First-principles data

| Compound | Space group | System | Functional | Remark | Electron work function [eV] |
|---|---|---|---|---|---|
| MoCr | - | (110) surface slab, roughly 10 Å in thickness, outermost Cr sites occupied by W | HSE06 | - | 5.0 |
| MgYPt2 | - | (110) surface slab, roughly 7 Å in thickness, outermost Mg sites occupied by Cd | HSE03+SOC | doubtful | 4.0 |
| orthorhombic Hf2Ni3Si4(101) slab | Cmce | without spin polarization | r²SCAN | - | 4.5 |
| orthorhombic LiYbAs(101) slab | Pnma | top layer Li, then As | r²SCAN | - | 2.9 |
| trigonal RhPt2(01-11) slab | P-3m1 | - | r²SCAN+rVV10 | - | 5.5 |
| triclinic GaV2O5(010) slab | P-1 | top layer 2 O, then 2 O and 2 Ga | r²SCAN | - | 6.1 |
| tetragonal Cu7Ag(101) slab | P4/mmm | top layer Cu, then Cu, Cu and Ag | r²SCAN | - | 4.4 |
| hexagonal WNiP2(10-14) slab | P63/mmc | top layer P, then P and W2Ni2 | r²SCAN | - | 5.0 |
| perovskite SrOsO3(100) slab | Pnma | top layer 2 O, then Sr | r²SCAN | - | 4.7 |
| monoclinic Ca3Zn2Sn4(001) slab | C2/m | top layer ZnSn, then Ca | r²SCAN | - | 4.3 |
| rhombohedral V2Cr2C3(10-14) slab | R-3m | - | r²SCAN | - | 4.0 |
| tetragonal TiPtAu(001) slab | P4/nmm | t_film = 8.5 Å | PBEsol | - | 5.1 |
| rhombohedral Mg4PdPt2Ag(0001) slab | R-3m | top layer Mg, then Pt | r²SCAN | - | 3.4 |
| tetragonal NiZnAs(001) slab | P4/nmm | without spin polarization | r²SCAN | - | 4.5 |
| monoclinic Mg5YAg6(001) slab | P2/m | t_film = 21.3 Å | PBEsol | - | 4.1 |
| trigonal Ti3VAl2N2(11-20) slab | P3m1 | t_film = 7.3 Å | LDA | - | 3.5 |
| tetragonal BaPtGa3(100) slab | I4mm | t_film = 8.9 Å | PBEsol | - | 3.6 |
| Fr3Bi | - | (110) surface slab, with a thickness of about 10 Å | r²SCAN | - | 2.2 |